trigonal Ba3SrTaNbO9 [P3m1]
functional: vdW-DF-C09
remark: doubtful: it includes the strain energy of another functional's geometry
energy relative to the composition-weighted average of Ba3SrNb2O9 and Ba3SrTa2O9 in their P-3m1 forms: 0.045 meV atom⁻¹